First-principles data

r2SCAN meta-GGA gives trigonal YAgSe$_2$ (#156) a volume of 26 Å^3/atom.